Formula, Space group, Method, Formation energy from the elements [eV/atom]
Hf5NbPd4Al6, Amm2, HSE06, -0.57
BiCsGeS4, P21/c, r²SCAN, -0.77
AgCr6Se8, R-3, HSE06, -0.02
MnBi3S6, P21/m, r²SCAN, -0.49